DFT results

When Al on Si's site next to interstitial K in alpha-quartz SiO2 [P3221] is calculated with PBE0, the Eb (positive means attraction) for (Al_Si-Kᵢ)• from Al_Si× + Kᵢ• is 0.51 eV and the Eb (positive means attraction) for (Al_Si-Kᵢ)× from Al_Si′ + Kᵢ• is 1.27 eV. When Sc on Hf's site next to Si on Hf's site in monoclinic HfO2 [P21/c] is calculated with PBE0 (remark: the host may rearrange around Sc_Hf(+1)), the Eb (positive means attraction) for (Sc_Hf-Si_Hf)•• from Sc_Hf• + Si_Hf• is 0.43 eV. When the Ta_Hf-Y_Hf complex in Hf1 O4 Zr1 [Pc, no. 7] (an ordered alloy) is calculated with DFT-HSE06 (remark: some electrons of Ta_Hf–Y_Hf(-5) may be the host's own; Ta_Hf–Y_Hf(-5) may not be converged; some electrons of Ta_Hf(-4) may be the host's own), the Eb (positive means attraction) for (Ta_Hf-Y_Hf)′′′′′ from Ta_Hf′′′′ + Y_Hf′ is -0.37 eV. When Ga on Zn's site next to a vacancy of In in InGaZnO4 [P2/m] (an ordered alloy) is calculated with PBE0 (remark: the host may rearrange around Ga_Zn–v_In(+1); Ga_Zn–v_In can rearrange into a lower defect; the host may rearrange around v_In(0)), the Eb (positive means attraction) for (Ga_Zn-Va_In)• from Ga_Zn• + Va_In× is 0.01 eV. We ran PBE0 on N on O's site next to P on Si's site in HfSiO4 [I41/amd] (remark: N_O–P_Si(-4) has rearranged away from the named sites; some electrons of N_O–P_Si(-4) may be the host's own; some electrons of P_Si(-3) may be the host's own) and found that its Eb (positive means attraction) for (N_O-P_Si)′′′′ from N_O′ + P_Si′′′ is -0.55 eV. When the Cl_O-F_O complex in corundum (Al₂O₃) is calculated with DFT-HSE06, the Eb (positive means attraction) for (Cl_O-F_O)•• from Cl_O• + F_O• is -0.18 eV and the Eb (positive means attraction) for (Cl_O-F_O)× from Cl_O• + F_O′ is 1.25 eV.